Calculated properties

[r2SCAN meta-GGA] FeTa2O6 (010) surface [C2/m, no. 12], film thickness 3.8 Å: E_surf = 0.9 J/m^2
[r2SCAN+rVV10] TlCuTiTe3 [P2_1/m, no. 11]: electron effective mass along the b axis = 0.39 m_0, electron effective mass along a direction 16° from [100] = 1.9 m_0, electron effective mass along a direction 16° from the reciprocal axis c* = 4.7 m_0
[r2SCAN+rVV10+SOC] Pb4Cd2O4BrCl3 [P1, no. 1], +1.5% (010) biaxial strain: electron effective mass m* = 0.52 m_0
[r2SCAN meta-GGA] ErCl3 [C2/m, no. 12] (remark: 4f levels left out): calculated minimum vertical gap between the valence and conduction bands = 5.44 eV
[HSE06 hybrid DFT] Be2GeSiP4 [I-4, no. 82], Li atom occupying a Be lattice site (Li_{Be}), 2c (0, 0.5, 0.25): E(0/1-) - E_VBM = 0.06 eV, E_CBM - E(0/1-) = 1.52 eV
[HSE06 hybrid DFT] In2AlCrO6 [R3, no. 146]: calculated minimum vertical gap between the valence and conduction bands = 4.07 eV
[r2SCAN+rVV10] GaSnON [Pca2_1, no. 29]: mean Bader atomic volume of gallium = 9.1 Å³, mean Bader atomic volume of tin = 25.5 Å³, mean Bader atomic volume of oxygen = 14.3 Å³, mean Bader atomic volume of nitrogen = 13.6 Å³
[r2SCAN+rVV10 with HSE06 band edges] Cmc21 SrBi2Ta2O9(100) on I-4 ZnAl2Se4(100): valence-band offset (SrBi2Ta2O9 minus ZnAl2Se4) = -2.18 eV, conduction-band offset (SrBi2Ta2O9 minus ZnAl2Se4) = -1.68 eV
[r2SCAN with HSE06 band edges] YBiO4 [P2/c, no. 13], Dy atom occupying an Y lattice site (Dy_{Y}): N_unpaired (excluding 4f, q = +3) = 1, N_unpaired (excluding 4f, q = +2) = 0.00, N_unpaired (excluding 4f, q = 0) = 0.00
[r2SCAN+rVV10] SnTe5 [C2/m, no. 12]: elastic stiffness constant C11 = 29.3 GPa, elastic stiffness constant C12 = 11.5 GPa, elastic stiffness constant C13 = 15.8 GPa, elastic stiffness constant C22 = 63.2 GPa, elastic stiffness constant C23 = 27.3 GPa, elastic stiffness constant C33 = 56.7 GPa
[r2SCAN meta-GGA] Sr4SbPO [I4mm]: powder SHG coefficient = 4.15 pm/V, maximum SHG coefficient d for parallel pump and harmonic polarizations = 5.65 pm/V, Miller's ratio = 0.022 pm/V
[r2SCAN meta-GGA] Sc2Mg2Ag2AuTl [P-4m2]: zz component of the Sc electric-field-gradient tensor in its principal axis system = -0.81 ×10²¹ V/m², asymmetry parameter η of the Sc EFG tensor = 0.57, Sc NQCC (absolute value) = 4.30 MHz, highest nuclear quadrupole resonance frequency of scandium = 0.891 MHz, zz component of the Mg electric-field-gradient tensor in its principal axis system = -0.31 ×10²¹ V/m²